DFT results

Q: What does r2SCAN+U give for CrVMoO$_{6}$ in Cmmm, orthorhombic?
A: The ΔE$_{f}$ is -2.2 eV atom⁻¹.